Simulation summary

| formula | space group | system | functional | result |
|---|---|---|---|---|
| TiHS | #187 | double counting: fixed, bands: r2scan, kelvin: 600 | r2SCAN+DMFT at 600 K with a fixed double counting | relative DMFT spectral weight of the magnetic ions at the poorer gap edge (taken as 0 for no gap or a gap set by a wide band) 0.00 % |
| Ni₁₂Co₈Sc₃P₆ | #225 | double counting: fixed, bands: pbesol, kelvin: 600 | PBEsol+DMFT at 600 K with a fixed double counting | relative DMFT spectral weight of the magnetic ions at the poorer gap edge (taken as 0 for no gap or a gap set by a wide band) 0.00 % |
| Ni2Pd3 | P4/nmm | double counting: fixed, bands: pbesol, kelvin: 600 | PBEsol+DMFT at 600 K with a fixed double counting | relative DMFT spectral weight of the magnetic ions at the poorer gap edge (taken as 0 for no gap or a gap set by a wide band) 0.00 % |
| Al₈Fe₇ | #20 | - | PBEsol+DMFT at 600 K with a fixed double counting | relative DMFT spectral weight of the magnetic ions at the poorer gap edge (taken as 0 for no gap or a gap set by a wide band) 0.00 % |
| Ni₂CoB | #62 | double counting: fixed, bands: r2scan, kelvin: 600 | r2SCAN+DMFT at 600 K with a fixed double counting | relative DMFT spectral weight of the magnetic ions at the poorer gap edge (taken as 0 for no gap or a gap set by a wide band) 0.00 % |
| AlMo(BO3)2 | R32 | - | r2SCAN+DMFT at 600 K | relative DMFT spectral weight of the magnetic ions at the poorer gap edge (taken as 0 for no gap or a gap set by a wide band) 87 % |
| Pd₅CoTiSc | #123 | double counting: fixed, bands: r2scan, kelvin: 600 | r2SCAN+DMFT at 600 K with a fixed double counting | relative DMFT spectral weight of the magnetic ions at the poorer gap edge (taken as 0 for no gap or a gap set by a wide band) 0.00 % |
| MnP2 | Pnnm | double counting: fixed, bands: r2scan, kelvin: 600 | r2SCAN+DMFT at 600 K with a fixed double counting | relative DMFT spectral weight of the magnetic ions at the poorer gap edge (taken as 0 for no gap or a gap set by a wide band) 0.00 % |
| MnCo₂Si | #44 | double counting: fixed, bands: r2scan, kelvin: 600 | r2SCAN+DMFT at 600 K with a fixed double counting | relative DMFT spectral weight of the magnetic ions at the poorer gap edge (taken as 0 for no gap or a gap set by a wide band) 0.00 %; average long-lived magnetic moment of the Mn atoms from DMFT 2.63 Bohr magnetons |
| Fe₃MnTaGe | #186 | double counting: fixed, kelvin: 600 | r2SCAN+DMFT at 600 K with a fixed double counting | relative DMFT spectral weight of the magnetic ions at the poorer gap edge (taken as 0 for no gap or a gap set by a wide band) 0.00 % |
| Sn₃CuFe₂Hf₃ | #189 | double counting: fixed, bands: pbesol, kelvin: 600 | PBEsol+DMFT at 600 K with a fixed double counting | relative DMFT spectral weight of the magnetic ions at the poorer gap edge (taken as 0 for no gap or a gap set by a wide band) 0.00 % |
| PdFe₂Nb₃ | #227 | double counting: fixed, bands: r2scan, kelvin: 600 | r2SCAN+DMFT at 600 K with a fixed double counting | relative DMFT spectral weight of the magnetic ions at the poorer gap edge (taken as 0 for no gap or a gap set by a wide band) 0.00 % |
| PtPdNi₆ | #225 | double counting: fixed, bands: r2scan, kelvin: 600 | r2SCAN+DMFT at 600 K with a fixed double counting | relative DMFT spectral weight of the magnetic ions at the poorer gap edge (taken as 0 for no gap or a gap set by a wide band) 0.00 % |
| Ti₂HfC₃ | #71 | - | PBEsol+DMFT at 600 K with a fixed double counting | relative DMFT spectral weight of the magnetic ions at the poorer gap edge (taken as 0 for no gap or a gap set by a wide band) 0.00 % |
| Mn10Sn3Ge3 | P-62m | double counting: fixed, kelvin: 600 | r2SCAN+DMFT at 600 K with a fixed double counting | relative DMFT spectral weight of the magnetic ions at the poorer gap edge (taken as 0 for no gap or a gap set by a wide band) 0.00 % |
| Pd₂Se | #62 | - | PBEsol+DMFT at 600 K with a fixed double counting | relative DMFT spectral weight of the magnetic ions at the poorer gap edge (taken as 0 for no gap or a gap set by a wide band) 0.00 % |